Calculated properties

Compound	Theory	Result
WSeS on PtTe2	HSE06 with r²SCAN's spin-orbit shift	computed bandgap of PtTe2 0.646 eV; computed bandgap of WSeS 1.90 eV
MgBr2 on HfS3	HSE06 with r²SCAN's spin-orbit shift	computed bandgap of HfS3 1.94 eV; computed bandgap of MgBr2 5.90 eV
1L-MgCl2/1L-HfSSe	HSE06 with r²SCAN's spin-orbit shift	computed bandgap of HfSSe 1.41 eV; computed bandgap of MgCl2 7.44 eV